First-principles data

Task: estimate the r²SCAN+rVV10 with HSE06 band edges result for an O antisite on the F site in SnB2O3F2 (#157) (at the chemical potential limit most favorable to the defect).
Answer: formation energy in the +1 charge state with the Fermi level at the valence band maximum 1.75 eV, formation energy in the 0 charge state with the Fermi level at the valence band maximum 2.10 eV and formation energy in the -1 charge state with the Fermi level at the valence band maximum 3.15 eV